Compound  Symmetry  Theory  k-space distance between the Weyl points nearest EF (HSE06) [Å⁻¹]  log10 conduction-band electron density (cm⁻³, HSE06, T = 300 K)
HgSnAs2  I-42d  HSE06 with spin-orbit coupling  0.00  18.1